Simulation summary

Y3S4 (Cmmm, #65) | r2SCAN | real part of the dielectric function at 633 nm: 3.0 | ε″(633 nm): 0.69
HfNbSi (P4/nmm, #129) | r2SCAN | real part of the dielectric function at 633 nm: 1.4 | ε″(633 nm): 21